crystal, symmetry, method, result
chiolite Na5Al3F14, -, revPBE+D3, unit cell volume 528.9 Å³; number of formula units Z 2; volume per atom 12.02 Å³
Fr2CdNiF6, Fm-3m, r2SCAN+U, unit cell volume 666.8 Å³; number of atoms in the cell 40
Ti3Sn3Os2O16, Pmm2, r2SCAN+rVV10, unit cell volume (Z = 1) 266.9 Å³; volume per atom 11.12 Å³
Hg2Mg4Se5Te, P3m1, SevenNet-l3i5 (machine-learned potential), unit cell volume (Z = 1) 352.2 Å³